DFT results

compound; symmetry; functional; remark; result
CuErSi; P6₃/mmc, no. 194; r²SCAN; -; unit cell volume (Z = 2) 107.6 Å³
Cd4Te3Se; Amm2; r²SCAN; -; "unit cell volume 564.9 Å³; number of formula units Z 2"
Cu₂La₄N; C2/m, no. 12; r²SCAN; -; "unit cell volume 349.6 Å³; number of formula units Z 2; volume per atom 24.97 Å³"
RaAgAs; P4/nmm; r2SCAN+rVV10; -; unit cell volume (Z = 2) 171.5 Å³
Ir₃Co₂Y; Cmmm, no. 65; MACE-MPA-0 (machine-learned potential); -; "unit cell volume 191.7 Å³; number of formula units Z 2"
Ti2GaAl; P4/mmm; GGA-PBEsol; -; "unit cell volume 61.79 Å³; number of atoms in the cell 4; volume per atom 15.45 Å³"
SnPt₂Ca₈; C2/m, no. 12; r²SCAN; -; "unit cell volume 670.8 Å³; number of atoms in the cell 22; volume per atom 30.49 Å³"
NbAg₂O₃; C2/m, no. 12; r²SCAN; -; unit cell volume (Z = 8) 736.3 Å³
Ti₂CaPbO₆; R3m, no. 160; PET-MAD-S 1.6 (machine-learned potential); -; "unit cell volume (hexagonal axes, Z = 3) 360.7 Å³; volume per atom 12.02 Å³"
TaTi₂Si₂; P4/mbm, no. 127; PET-MAD-S 1.6 (machine-learned potential); -; "unit cell volume (10 atoms) 151.9 Å³; volume per atom 15.19 Å³"
SnInRh₂; I4/mmm, no. 139; MACE-MPA-0 (machine-learned potential); doubtful: it relaxed to a cell whose proportions differ from the given one's by over 8%; "unit cell volume 137.2 Å³; number of formula units Z 2"
Co2Ge; Pnma; GGA-PBEsol; -; "unit cell volume (12 atoms) 133.0 Å³; volume per atom 11.08 Å³"
LaY4LuO9; Cm; r²SCAN; -; "unit cell volume 422.2 Å³; number of atoms in the cell 30"
Hg₂Cu₃Pd₂; I4mm, no. 107; r²SCAN; -; "unit cell volume (14 atoms) 209.2 Å³; volume per atom 14.94 Å³"
IrCe₄O₉; Fmmm, no. 69; r²SCAN; -; "unit cell volume 1495 Å³; number of atoms in the cell 112; volume per atom 13.35 Å³"
CuPd₆Zr; P4/mmm, no. 123; r²SCAN; -; unit cell volume (8 atoms) 121.1 Å³
MgGeAs2; I-42d; r²SCAN; -; "unit cell volume 394.3 Å³; number of formula units Z 4"
Sr₄GeS₅; I4/mmm, no. 139; GGA-PBEsol; -; "unit cell volume 506.2 Å³; number of formula units Z 2"
Mn₂SrSb₂O₈; R-3, no. 148; PBE+U; -; "unit cell volume (hexagonal axes) 569.4 Å³; number of formula units Z 3"
SnS2; I-42d; r²SCAN; -; "unit cell volume 345.5 Å³; number of atoms in the cell 12"
Na₂Ga₂O₇B₂; Ama2, no. 40; HSE06; -; unit cell volume (52 atoms) 630.8 Å³
ZnHgCd₂Te₄; P3m1, no. 156; LDA; -; unit cell volume (8 atoms) 256.6 Å³
Al₆Cu₂Ru; P-3m1, no. 164; r²SCAN; -; unit cell volume (Z = 1) 144.8 Å³
Fe₃Ni₆S₈; R-3m, no. 166; r²SCAN; -; "unit cell volume (hexagonal axes) 768.1 Å³; number of atoms in the cell 51"
thallous tungstate; C2, no. 5; r2SCAN+rVV10; -; "unit cell volume (Z = 4) 528.1 Å³; volume per atom 18.86 Å³"
AlB₃N₂P₂; P3m1, no. 156; GFN1-xTB (tight binding); -; "unit cell volume 95.77 Å³; number of formula units Z 1; volume per atom 11.97 Å³"
Ruddlesden–Popper Ta₂SrK₂O₇; -; r²SCAN; -; unit cell volume (24 atoms) 344.6 Å³
HgMg₂O₃; R-3m, no. 166; SevenNet-0 (machine-learned potential); -; "unit cell volume (hexagonal axes) 221.5 Å³; number of formula units Z 3; volume per atom 12.31 Å³"
MoVC₂; P6₃/mmc, no. 194; r²SCAN; -; "unit cell volume 76.88 Å³; number of formula units Z 2"
BaSiCO; P3m1, no. 156; PW91; -; unit cell volume (4 atoms) 64.96 Å³
Zn4OS3; P-43m; r2SCAN+rVV10; -; unit cell volume (8 atoms) 137.6 Å³
Rh₂CuTe₄; C2/m, no. 12; GGA-PBEsol; -; unit cell volume (Z = 2) 301.8 Å³